Co2FeSi (331) [No. 225]; DFT (r2SCAN); E_vac − E_F: 4.37 eV
ScHfN2 (110) [No. 123], ScHfN2 termination above ScHfN2; DFT (r2SCAN); E_vac − E_F: 1.94 eV
SrAg2Zn (11-20) [No. 166], 6.8 Å thick; r2SCAN+SOC; E_vac − E_F: 3.50 eV
CoP3 skutterudite (100), P termination above Co; DFT (r2SCAN); E_vac − E_F: 5.00 eV